Simulation summary

We ran r2SCAN on ThZrSb (P4/nmm) and found that its volume of the conventional unit cell is 163.1 Å³ and its number of formula units Z is 2.
We ran r²SCAN+rVV10 on HfTeSe (C2/m) and found that its unit cell volume (12 atoms) is 339.5 Å³.
When Zr2V3Al (R-3m) is calculated with PBEsol, the cell volume V (hexagonal axes, 18 atoms) is 295.1 Å³ and the volume per atom is 16.39 Å³.
We ran r2SCAN on Rh5Al3 (Cmmm) and found that its unit cell volume is 216.2 Å³ and its number of atoms in the cell is 16.
When Sr2Ru2BP2 (C2/m) is calculated with r2SCAN, the unit cell volume (Z = 2) is 273.7 Å³.
When Gd7LuMo12O48 (Cm) is calculated with r2SCAN, the unit cell volume (136 atoms) is 2339 Å³ and the volume per atom is 17.20 Å³.
When LaRuGa2 (Pnma) is calculated with r2SCAN, the cell volume V (16 atoms) is 318.1 Å³.
We ran PBEsol on antiperovskite Co3AlC and found that its unit cell volume (5 atoms) is 50.31 Å³.